First-principles data

WHfMoO6 (P312, trigonal); PBEsol (remark: doubtful); net moment: 0.20 μB/atom
La2RhIrGa (P4/nmm, tetragonal); r2SCAN; unscreened plasma energy of free electrons: 2.70 eV; least unscreened plasma energy over polarisations: 1.78 eV; lowest plasmon: 11.10 eV; sunlight absorbed by an opaque piece: 46 %; daylight through a 10 nm film: 23 %; width of hyperbolic range: 0.00 eV
RbK2Sn2Br7 (Imm2, orthorhombic), 119Sn Mössbauer spectroscopy; r2SCAN+rVV10; isomer shift against CaSnO3 or SnO2 (Sn): 3.81 mm/s; quadrupole splitting (Sn): 0.89 mm/s; field gradient Vzz (Sn): -10.2 ×10²¹ V/m²; field gradient's asymmetry (Sn): 0.59
Ba3Cu2In9 (Immm); r2SCAN; plasma frequency: 3.21 eV; rms Fermi velocity: 5.26 ×10⁵ m/s; resistivity times mean free path: 27.1 ×10⁻¹⁶ Ω m²; lowest plasma frequency: 2.92 eV; highest plasma frequency: 3.42 eV; resistivity times mean free path along best axis: 23.3 ×10⁻¹⁶ Ω m²